Calculated properties

Compound & Symmetry & Functional & Remark & Result \\
\hline
La2Y3Pd2 & C2/m & r2SCAN & - & magnetic moment per formula unit 0.52 μB \\
Zn$_8$Se$_3$S$_5$ & I-43m & r²SCAN+rVV10 & - & total spin moment per formula unit 0.00 μB \\
Fe2MnPd3Ni2 & Pmmm & optB88-vdW & not the ground state & magnetic moment per formula unit 10.46 μB \\
LaYMg$_3$ & Imma & r2SCAN & - & total magnetic moment 0.18 μB per formula unit \\
Ba$_2$CrNbO$_6$ & Fm-3m & r2SCAN & - & total magnetic moment 0.00 μB per formula unit \\
Hf$_2$MnFeRu$_4$ & I4/mmm & LDA & another spin order may be lower & total spin moment 6.68 μB per formula unit \\
Hf2Re3Fe & R-3m & r2SCAN & another spin order may be lower & magnetic moment per formula unit 3.03 μB \\
Ti2Cr2C3 & R3m & PBEsol & - & total magnetic moment 0.21 μB per formula unit \\
SrCaN & F-43m & vdW-DF-cx & - & net magnetic moment 0.00 μB per formula unit \\
Pt$_2$GaSn$_2$ & P6$_3$/mmc & r2SCAN & - & total magnetic moment per formula unit 0.00 μB \\
Sr2CuAl7 & P-4m2 & r2SCAN & - & magnetic moment 0.00 μB/formula unit \\
Mn5Ga2Si & I4/mmm & r2SCAN & - & total magnetic moment 6.71 μB per formula unit \\